Bi(SO4)F [C2/m] | r2SCAN | bulk over shear modulus: 4.05 | longitudinal sound speed: 4.15 km/s | transverse sound speed: 1.79 km/s | mean sound speed: 2.02 km/s | Debye temperature: 246 K | minimum lattice thermal conductivity: 0.72 W/(m K)
tetragonal Ca2MgAu2 [P4/mbm] | r2SCAN (remark: metallic, and in good metals electrons carry most of the heat) | bulk over shear modulus: 2.56 | longitudinal sound speed: 3.44 km/s | transverse sound speed: 1.75 km/s | mean sound speed: 1.96 km/s | Debye temperature: 201 K | minimum lattice thermal conductivity: 0.46 W/(m K)
orthorhombic CsBaPS4 [Pnma] | r²SCAN+rVV10 | bulk over shear modulus: 2.06 | longitudinal sound speed: 3.45 km/s | transverse sound speed: 1.87 km/s | mean sound speed: 2.09 km/s | Debye temperature: 204 K | minimum lattice thermal conductivity: 0.43 W/(m K)
monoclinic Ni4PdCu [C2/m] | r2SCAN (remark: metallic, and in good metals electrons carry most of the heat) | bulk over shear modulus: 2.58 | longitudinal sound speed: 5.51 km/s | transverse sound speed: 2.79 km/s | mean sound speed: 3.12 km/s | Debye temperature: 412 K | minimum lattice thermal conductivity: 1.2 W/(m K)
Ca6MgAl [I4/mmm] | r2SCAN (remark: metallic, and in good metals electrons carry most of the heat) | bulk over shear modulus: 1.55 | longitudinal sound speed: 5.00 km/s | transverse sound speed: 2.94 km/s | mean sound speed: 3.26 km/s | Debye temperature: 295 K | minimum lattice thermal conductivity: 0.56 W/(m K)
monoclinic YFeCrO5 [P21/c] | r²SCAN+U | bulk over shear modulus: 2.18 | longitudinal sound speed: 7.50 km/s | transverse sound speed: 4.00 km/s | mean sound speed: 4.46 km/s | Debye temperature: 595 K | minimum lattice thermal conductivity: 1.7 W/(m K)
CeAuIn [P-62m] | r2SCAN (remark: metallic, and in good metals electrons carry most of the heat) | bulk over shear modulus: 2.27 | longitudinal sound speed: 3.51 km/s | transverse sound speed: 1.85 km/s | mean sound speed: 2.07 km/s | Debye temperature: 211 K | minimum lattice thermal conductivity: 0.47 W/(m K)
monoclinic AgAu6Zn2 [C2/m] | r2SCAN (remark: metallic, and in good metals electrons carry most of the heat) | bulk over shear modulus: 7.53 | longitudinal sound speed: 3.15 km/s | transverse sound speed: 1.06 km/s | mean sound speed: 1.20 km/s | Debye temperature: 140 K | minimum lattice thermal conductivity: 0.45 W/(m K)
tetragonal Mg5CuAu4 [P4/mmm] | r2SCAN (remark: metallic, and in good metals electrons carry most of the heat) | bulk over shear modulus: 2.60 | longitudinal sound speed: 3.77 km/s | transverse sound speed: 1.90 km/s | mean sound speed: 2.13 km/s | Debye temperature: 247 K | minimum lattice thermal conductivity: 0.64 W/(m K)
orthorhombic YMgSi3 [Cmcm] | r2SCAN (remark: metallic, and in good metals electrons carry most of the heat) | bulk over shear modulus: 2.84 | longitudinal sound speed: 5.82 km/s | transverse sound speed: 2.85 km/s | mean sound speed: 3.20 km/s | Debye temperature: 357 K | minimum lattice thermal conductivity: 0.90 W/(m K)
La2C2O [C2/c] | r2SCAN (remark: metallic, and in good metals electrons carry most of the heat) | bulk over shear modulus: 2.70 | longitudinal sound speed: 4.48 km/s | transverse sound speed: 2.23 km/s | mean sound speed: 2.50 km/s | Debye temperature: 279 K | minimum lattice thermal conductivity: 0.70 W/(m K)
cubic Ni21SnB20 [Pm-3m] | r2SCAN (remark: metallic, and in good metals electrons carry most of the heat) | bulk over shear modulus: 2.13 | longitudinal sound speed: 6.90 km/s | transverse sound speed: 3.71 km/s | mean sound speed: 4.14 km/s | Debye temperature: 601 K | minimum lattice thermal conductivity: 1.9 W/(m K)
monoclinic La4Y11S22 [C2/m] | r2SCAN (remark: metallic, and in good metals electrons carry most of the heat) | bulk over shear modulus: 2.09 | longitudinal sound speed: 5.44 km/s | transverse sound speed: 2.94 km/s | mean sound speed: 3.28 km/s | Debye temperature: 337 K | minimum lattice thermal conductivity: 0.75 W/(m K)
MgSc2S3 [P-3m1] | r2SCAN (remark: metallic, and in good metals electrons carry most of the heat) | bulk over shear modulus: 1.78 | longitudinal sound speed: 7.12 km/s | transverse sound speed: 4.03 km/s | mean sound speed: 4.49 km/s | Debye temperature: 512 K | minimum lattice thermal conductivity: 1.2 W/(m K)
monoclinic ScTaS4 [C2/m] | r²SCAN+rVV10 | bulk over shear modulus: 1.41 | longitudinal sound speed: 4.03 km/s | transverse sound speed: 2.44 km/s | mean sound speed: 2.69 km/s | Debye temperature: 290 K | minimum lattice thermal conductivity: 0.65 W/(m K)
hexagonal Mg6AuBi2 [P-62m] | r2SCAN (remark: metallic, and in good metals electrons carry most of the heat) | bulk over shear modulus: 2.39 | longitudinal sound speed: 3.55 km/s | transverse sound speed: 1.84 km/s | mean sound speed: 2.06 km/s | Debye temperature: 215 K | minimum lattice thermal conductivity: 0.49 W/(m K)